* orthorhombic Y2ScRh3Ni3In3 (Imm2, orthorhombic), (010)-plane biaxial strain: -0.5%: HSE06 density of states within about 0.4 eV of the Fermi energy 0.438 states/eV per atom, total energy per atom referenced to zero strain 0.597 meV per atom, direction-averaged in-plane stress σ_ip (positive for tension) -1.211 GPa
* monoclinic stannous sulfide (P2_1/m, monoclinic), (001)-plane biaxial strain: +1%: rev-vdW-DF2 effective mass of electrons 0.21 m0 [experiment: unstrained SnS (orthorhombic, Pnma): electron mass 0.45 m_e (density-of-states)]